At the r²SCAN level, LaCoRh₂B (P4/mmm, tetragonal) shows an electrons per atom (filled shells, Rh 4d) of 8.2, a band centre from the Fermi level (filled shells, Rh 4d) of -2.82 eV, an electrons per atom (filled shells, B 2p) of 2.5 and a band centre from the Fermi level (filled shells, B 2p) of -4.28 eV.
At the r²SCAN level, La₂Ce₂H₉ (I4/mmm, tetragonal) shows an electrons per atom (filled shells, Ce 4f) of 1.2, a band centre from the Fermi level (filled shells, Ce 4f) of -0.28 eV, an electrons per atom (filled shells, H 1s) of 1.1 and a band centre from the Fermi level (filled shells, H 1s) of -4.32 eV.
At the r2SCAN+rVV10 level, C₉H₇NO (P2₁/c, monoclinic) shows an electrons per atom (filled shells, N 2p) of 3.6 and a band centre from the valence band top (filled shells, N 2p) of -4.14 eV.
At the r2SCAN+rVV10 level, BaInGeF (P4/nmm) shows an electrons per atom (filled shells, Ge 4s) of 1.6, a band centre from the Fermi level (filled shells, Ge 4s) of -7.72 eV, an electrons per atom (filled shells, Ge 4p) of 3.1, a band centre from the Fermi level (filled shells, Ge 4p) of -2.17 eV, an electrons per atom (filled shells, F 2p) of 5.7 and a band centre from the Fermi level (filled shells, F 2p) of -6.09 eV.
At the r2SCAN+rVV10 level, Rb3Sc2US6 (C2/m) shows an electrons per atom (filled shells, S 3p) of 4.9 and a band centre from the valence band top (filled shells, S 3p) of -3.73 eV.
At the r²SCAN level, LiTa₂SbO₈ (Cmmm, orthorhombic) shows an electrons per atom (filled shells, O 2p) of 5.0 and a band centre from the valence band top (filled shells, O 2p) of -2.66 eV.
According to r²SCAN, Na₅Hf₂F₁₃ (C2/m, monoclinic) has an electrons per atom (filled shells, Hf 5d) of 1.4, a band centre from the valence band top (filled shells, Hf 5d) of -2.64 eV, an electrons per atom (filled shells, F 2p) of 5.6 and a band centre from the valence band top (filled shells, F 2p) of -1.44 eV.
At the r²SCAN level, Y₂IrAu₃Al₄ (P4̄m2, tetragonal) shows an electrons per atom (filled shells, Y 4d) of 2.0, a band centre from the Fermi level (filled shells, Y 4d) of -2.46 eV, an electrons per atom (filled shells, Ir 5d) of 8.2, a band centre from the Fermi level (filled shells, Ir 5d) of -2.86 eV, an electrons per atom (filled shells, Au 5d) of 9.5 and a band centre from the Fermi level (filled shells, Au 5d) of -5.88 eV.
According to r²SCAN, Ba₂TiO₄ (I4/mmm, tetragonal) has an electrons per atom (filled shells, Ba 5p) of 5.9, a band centre from the valence band top (filled shells, Ba 5p) of -10.64 eV, an electrons per atom (filled shells, Ti 3d) of 2.0, a band centre from the valence band top (filled shells, Ti 3d) of -2.82 eV, an electrons per atom (filled shells, O 2p) of 5.2 and a band centre from the valence band top (filled shells, O 2p) of -1.75 eV.
At the r²SCAN level, Au₂ZnIn (Pmmn, orthorhombic) shows an electrons per atom (filled shells, Au 5d) of 9.7, a band centre from the Fermi level (filled shells, Au 5d) of -4.95 eV, an electrons per atom (filled shells, Zn 3d) of 10, a band centre from the Fermi level (filled shells, Zn 3d) of -7.56 eV, an electrons per atom (filled shells, In 5s) of 1.5 and a band centre from the Fermi level (filled shells, In 5s) of -5.34 eV.
According to r²SCAN, Ca₂Zn₂Al (Immm, orthorhombic) has an electrons per atom (filled shells, Zn 3d) of 10, a band centre from the Fermi level (filled shells, Zn 3d) of -7.45 eV, an electrons per atom (filled shells, Al 3p) of 3.7 and a band centre from the Fermi level (filled shells, Al 3p) of -2.03 eV.
According to r2SCAN+rVV10, K₃NaSe₄ (Immm, orthorhombic) has an electrons per atom (filled shells, K 3p) of 6.0, a band centre from the valence band top (filled shells, K 3p) of -13.83 eV, an electrons per atom (filled shells, Se 4p) of 4.8 and a band centre from the valence band top (filled shells, Se 4p) of -2.12 eV.
At the r²SCAN level, RhPd₄Al₅ (P4/mmm, tetragonal) shows an electrons per atom (filled shells, Rh 4d) of 8.5, a band centre from the Fermi level (filled shells, Rh 4d) of -3.43 eV, an electrons per atom (filled shells, Pd 4d) of 9.4, a band centre from the Fermi level (filled shells, Pd 4d) of -4.19 eV, an electrons per atom (filled shells, Al 3p) of 2.2 and a band centre from the Fermi level (filled shells, Al 3p) of -4.46 eV.
According to r2SCAN+rVV10, C₁₀H₁₉Cl₂N₅O₂ (P2₁, monoclinic) has an electrons per atom (filled shells, C 2p) of 2.7, a band centre from the valence band top (filled shells, C 2p) of -5.06 eV, an electrons per atom (filled shells, H 1s) of 0.6, a band centre from the valence band top (filled shells, H 1s) of -5.82 eV, an electrons per atom (filled shells, O 2p) of 4.7 and a band centre from the valence band top (filled shells, O 2p) of -2.76 eV.
According to r²SCAN, fluorite-type LuH₂ (Fm3̄m, cubic) has an electrons per atom (filled shells, Lu 5d) of 2.2, a band centre from the Fermi level (filled shells, Lu 5d) of -3.58 eV, an electrons per atom (filled shells, Lu 4f) of 14, a band centre from the Fermi level (filled shells, Lu 4f) of -5.05 eV, an electrons per atom (filled shells, H 1s) of 1.1 and a band centre from the Fermi level (filled shells, H 1s) of -5.65 eV.
At the r²SCAN level, La₃Cu₄Sb₄O₂ (I4/mmm, tetragonal) shows an electrons per atom (filled shells, Sb 5s) of 1.6, a band centre from the Fermi level (filled shells, Sb 5s) of -9.73 eV, an electrons per atom (filled shells, Sb 5p) of 3.8, a band centre from the Fermi level (filled shells, Sb 5p) of -3.12 eV, an electrons per atom (filled shells, O 2p) of 4.7 and a band centre from the Fermi level (filled shells, O 2p) of -3.95 eV.
According to r2SCAN+rVV10, K3La3SnS8 (R-3m) has an electrons per atom (filled shells, K 3p) of 6.0, a band centre from the valence band top (filled shells, K 3p) of -12.36 eV, an electrons per atom (filled shells, La 5d) of 1.7, an electrons per atom (filled shells, La 4f) of 0.2, a band centre from the valence band top (filled shells, La 4f) of -0.58 eV and an electrons per atom (filled shells, Sn 5s) of 1.2.
According to r2SCAN+rVV10, CsCu₂Sc₃Te₆ (C2/m, monoclinic) has an electrons per atom (filled shells, Cs 5p) of 6.0, a band centre from the valence band top (filled shells, Cs 5p) of -9.51 eV, an electrons per atom (filled shells, Cu 3d) of 9.8, a band centre from the valence band top (filled shells, Cu 3d) of -2.78 eV, an electrons per atom (filled shells, Sc 3d) of 1.7 and a band centre from the valence band top (filled shells, Sc 3d) of -2.80 eV.
According to r²SCAN, Fe₃Ni₄ (Immm, orthorhombic) has an electrons per atom (filled shells, Fe 3d) of 6.7, a band centre from the Fermi level (filled shells, Fe 3d) of -3.17 eV, an electrons per atom (filled shells, Ni 3d) of 8.8 and a band centre from the Fermi level (filled shells, Ni 3d) of -2.36 eV.
At the r²SCAN level, LaNiGa (P2₁/c, monoclinic) shows an electrons per atom (filled shells, La 5d) of 2.2, a band centre from the Fermi level (filled shells, La 5d) of -2.31 eV, an electrons per atom (filled shells, La 4f) of 0.2, a band centre from the Fermi level (filled shells, La 4f) of -1.56 eV, an electrons per atom (filled shells, Ni 3d) of 8.8 and a band centre from the Fermi level (filled shells, Ni 3d) of -2.11 eV.
At the r²SCAN level, WNi₃Pd₂ (Cmmm, orthorhombic) shows an electrons per atom (filled shells, W 5d) of 4.9, a band centre from the Fermi level (filled shells, W 5d) of -3.74 eV, an electrons per atom (filled shells, Ni 3d) of 8.8, a band centre from the Fermi level (filled shells, Ni 3d) of -1.99 eV, an electrons per atom (filled shells, Pd 4d) of 9.2 and a band centre from the Fermi level (filled shells, Pd 4d) of -3.72 eV.
At the r²SCAN level, MnRh2IrS8 (P2/m) shows an electrons per atom (filled shells, S 3p) of 4.3 and a band centre from the Fermi level (filled shells, S 3p) of -5.35 eV.
According to r2SCAN+rVV10, Ra₄PbS₅ (I4, tetragonal) has an electrons per atom (filled shells, Pb 6s) of 1.9, a band centre from the valence band top (filled shells, Pb 6s) of -6.45 eV, an electrons per atom (filled shells, Pb 6p) of 1.6, an electrons per atom (filled shells, S 3p) of 5.3 and a band centre from the valence band top (filled shells, S 3p) of -0.95 eV.
According to r2SCAN+rVV10, C₃₂H₁₆Cl₂GeN₈ (P1̄, triclinic) has an electrons per atom (filled shells, Ge 4s) of 0.8, a band centre from the valence band top (filled shells, Ge 4s) of -11.09 eV, an electrons per atom (filled shells, Ge 4p) of 1.4, a band centre from the valence band top (filled shells, Ge 4p) of -6.26 eV, an electrons per atom (filled shells, C 2p) of 2.6 and a band centre from the valence band top (filled shells, C 2p) of -5.56 eV.
At the r2SCAN+rVV10 level, PdPTe (Pbcn, orthorhombic) shows an electrons per atom (filled shells, Pd 4d) of 9.2, a band centre from the valence band top (filled shells, Pd 4d) of -3.07 eV, an electrons per atom (filled shells, P 3p) of 3.4, a band centre from the valence band top (filled shells, P 3p) of -4.16 eV, an electrons per atom (filled shells, Te 5s) of 1.8 and a band centre from the valence band top (filled shells, Te 5s) of -11.31 eV.
At the r²SCAN level, Na4LiCe3S8 (R-3m) shows an electrons per atom (filled shells, Ce 5d) of 2.0, an electrons per atom (filled shells, Ce 4f) of 1.0, a band centre from the Fermi level (filled shells, Ce 4f) of -1.25 eV, an electrons per atom (filled shells, S 3p) of 4.8 and a band centre from the Fermi level (filled shells, S 3p) of -2.33 eV.
According to r2SCAN+U, NiCrO₄·H₂O (C2/c, monoclinic) has an electrons per atom (filled shells, Ni 3d) of 8.1, a band centre from the valence band top (filled shells, Ni 3d) of -2.53 eV, an electrons per atom (filled shells, Cr 3d) of 3.9, a band centre from the valence band top (filled shells, Cr 3d) of -3.95 eV, an electrons per atom (filled shells, O 2p) of 4.8 and a band centre from the valence band top (filled shells, O 2p) of -3.00 eV.
At the r²SCAN level, Ba2Sn3Sb (Fmmm) shows an electrons per atom (filled shells, Sb 5s) of 1.8, a band centre from the Fermi level (filled shells, Sb 5s) of -9.26 eV, an electrons per atom (filled shells, Sb 5p) of 3.8 and a band centre from the Fermi level (filled shells, Sb 5p) of -2.68 eV.
At the r²SCAN level, CoPtGe₂ (Pmc2₁, orthorhombic) shows an electrons per atom (filled shells, Ge 4p) of 2.7 and a band centre from the Fermi level (filled shells, Ge 4p) of -4.15 eV.
According to r²SCAN, Gd₈Sn₃O₈ (C2/m, monoclinic) has an electrons per atom (filled shells, Gd 5d) of 1.4, a band centre from the Fermi level (filled shells, Gd 5d) of -4.55 eV, an electrons per atom (filled shells, Gd 4f) of 7.1, a band centre from the Fermi level (filled shells, Gd 4f) of -5.41 eV, an electrons per atom (filled shells, Sn 5s) of 1.5 and a band centre from the Fermi level (filled shells, Sn 5s) of -7.08 eV.
According to r²SCAN, Pd2Pt2P (Ccc2) has an electrons per atom (filled shells, Pd 4d) of 9.2, a band centre from the Fermi level (filled shells, Pd 4d) of -2.80 eV, an electrons per atom (filled shells, Pt 5d) of 8.9, a band centre from the Fermi level (filled shells, Pt 5d) of -3.25 eV, an electrons per atom (filled shells, P 3p) of 3.4 and a band centre from the Fermi level (filled shells, P 3p) of -5.84 eV.
At the r2SCAN+rVV10 level, KPdNpSe₃ (Cmcm, orthorhombic) shows an electrons per atom (filled shells, K 3p) of 6.0, a band centre from the Fermi level (filled shells, K 3p) of -13.86 eV, an electrons per atom (filled shells, Pd 4d) of 9.1, a band centre from the Fermi level (filled shells, Pd 4d) of -2.61 eV, an electrons per atom (filled shells, Np 6d) of 2.4 and an electrons per atom (filled shells, Np 5f) of 4.0.